Calculated properties

## GeSi2 (Pmna), neutral Si vacancy (next to 4 Si), 24-atom cell, Si-rich
PBEsol results
energy of formation: 2.93 eV

## Ca3Mg2Ga4 (C2/m), H_i^0, 27-atom cell, from the pure elements
PBEsol results
energy of formation: -0.38 eV

## FrRb2Au3 (P4/mmm), neutral Au vacancy (next to 6 Au, 4 Fr and 4 Rb), 24-atom cell, from the pure elements
HSE06 results
remark: doubtful: it includes the strain energy of another functional's geometry
energy of formation: 0.25 eV

## Mg2Ru5B4 (Pbam), V_Ru^0, site 4h at 0.11 0.74 0.5, Ru-rich
r²SCAN results
energy of formation: 2.15 eV

## K2YBiS4 (P2/m), Y_Bi^0, 32-atom cell, from the pure elements
vdW-DF3-opt2 results
energy of formation: -4.56 eV

## PrCoGe (P4/nmm), neutral Pr vacancy, 24-atom cell, from the pure elements
PET-OMat-S (machine-learned potential) results
energy of formation: 2.79 eV

## monoclinic tungsten diphosphide, Cu_i^0, 36-atom cell, P-rich
HSE06 results
remark: doubtful: it includes the strain energy of another functional's geometry
energy of formation: 2.26 eV

## Co3Pt5 (Cmmm), V_Pt^0 (site 2 of 3), 32-atom cell, Co-rich
r2SCAN+rVV10 results
remark: doubtful: it includes the strain energy of another functional's geometry
energy of formation: 2.03 eV

## Ti5Cu3Al2 (P3m1), neutral Cu vacancy (site 1 of 3), 40-atom cell, from the pure elements
HSE06 results
remark: doubtful: it includes the strain energy of another functional's geometry
energy of formation: 1.37 eV

## HfZr4Ag (P4/mmm), C_i^0, 24-atom cell, from the pure elements
MACE-MPA-0 (machine-learned potential) results
energy of formation: -1.72 eV

## SnZrO3 (R-3), V_Sn^0, 40-atom cell, from the pure elements
HSE06 results
remark: doubtful: it includes the strain energy of another functional's geometry
energy of formation: 3.90 eV

## InGaN2 (Amm2), V_Ga^0 (site 1 of 2), 32-atom cell, from the pure elements
LDA results
remark: doubtful: it includes the strain energy of another functional's geometry
energy of formation: 7.48 eV